Simulation summary

When Ni8Sc (I4/mmm, tetragonal) is calculated with r²SCAN with spin–orbit coupling, the theoretical limit of the magnetic energy product (BH)_max is 48 kJ/m³ and the spin magnetization μ₀M is 0.49 T.